Crystal & Space group & Case & Theory & Remark & Unpaired electrons (charge +3) & Unpaired electrons (charge +2) & Unpaired electrons (charge +1) & Unpaired electrons (charge 0) \\
\hline
WLu2O6 & #13 & W antisite on the Lu site, Wyckoff site 4g, x = 0.3, y = 0.32, z = 0.92 & r2SCAN with HSE06 band edges & further charges may be stable & 0.00 & 1 & 2 & 1 \\